DFT results

1. V2Pd5Rh [I4/mmm]: GGA-PBEsol volume of the conventional unit cell (Z = 2) 223.3 Å³, volume per atom 13.96 Å³